Simulation summary

## hexagonal CsMgCl3 (P63/mmc, no. 194)
r²SCAN+rVV10 results
modulus of rigidity (G): 10.1 GPa
E: 25.9 GPa
transverse contraction ratio: 0.29
ρ: 3.19 g/cm3
bulk modulus: 20.0 GPa
A_U: 2.3
experiment: density 3.09 g/cm³ (hexagonal, CsNiCl3 type, single crystal, X-ray density)

## monoclinic AuGa5Te8 (C2, no. 5)
r²SCAN + SOC results
remark: The undoped crystal's own electrons and holes change the coefficient by 10 μV/K or more up to 10¹⁸ per cm³ at 300 K, up to 10¹⁹ at 600 K and up to 10²⁰ at 900 K, and the second set's often at heavier doping and lower temperature too. Those values, of which some even have their sign reversed, hang on the gap, and on giving electrons and holes the same relaxation time. r2SCAN usually makes a gap too narrow. HSE06 gives these bands a gap of 0.44 eV
intrinsic electrical conductivity divided by the relaxation time at 300 K: 0.082 ×10¹⁸ per Ω m s
intrinsic electrical conductivity divided by the relaxation time at 600 K: 0.80 ×10¹⁸ per Ω m s
intrinsic electrical conductivity divided by the relaxation time at 900 K: 2.4 ×10¹⁸ per Ω m s

## cubic HfFeCo4 (F-43m, no. 216)
r²SCAN results
E_form: -0.2 eV per atom

## tetragonal Sc5GeS4 (I4/m, no. 87)
r²SCAN results
total e–ph coupling constant: 0.40
percentage of the electron-phonon coupling constant λ from the three lowest branches: 11 %
SC transition temperature (Tc): 0.44 K
anisotropic T_c: 0.54 K
McMillan T_c: 0.50 K
Tc (Allen-Dynes): 0.51 K

## cubic MnFe15 (Pm-3m, no. 221)
r²SCAN results
remark: doubtful: the run may have ended in a false, metastable or unconverged electronic or spin state
lattice parameter a: 5.768 angstrom
ρ: 7.725 g/cm3
mean nearest-neighbour distance: 2.478 angstrom

## rhombohedral HgCd4S5 (R3m, no. 160)
HSE06 + SOC results
intrinsic Seebeck coefficient along the a axis at 900 K: -565 μV/K

## triclinic Ga2SiO5 (P-1, no. 2), temperature: 300, grain: 20, mass of: Ga, mass: 27.0
Boltzmann equation in r²SCAN, with Ga's mass set to 27 results
orientation-averaged phonon thermal conductivity at 300 K from the Boltzmann transport equation using r²SCAN and a modified mass for one element: 11.19 W/(m K)
largest principal value of the r2SCAN BTE lattice thermal conductivity tensor at 300 K with the mass of one element artificially altered: 12.95 W/(m K)
smallest principal component of the lattice thermal conductivity tensor at 300 K from the Boltzmann transport equation with r²SCAN and a modified mass for one element: 9.67 W/(m K)
ratio of κ_ph along the most conductive direction to that along the least conductive at 300 K with one element assigned a different mass (Boltzmann transport, r²SCAN meta-GGA): 1.34
orientationally averaged lattice thermal conductivity κ_l at 300 K with monoisotopic elements and mass substitution on one species (Peierls–Boltzmann equation, r2SCAN): 11.22 W/(m K)
r²SCAN BTE mode-averaged phonon linewidth normalized by frequency at 300 K with mass substitution on one element: 1.45 %

## hexagonal TiSiC2 (P63mc, no. 186), -4.5% biaxial strain in the (10-10) plane
HSE06 results
calculated E_g: 1.7 eV